Simulation summary

Within r2SCAN, Y3Pt2 (R-3) is found to have a magnetic moment per formula unit of 0.00 μB.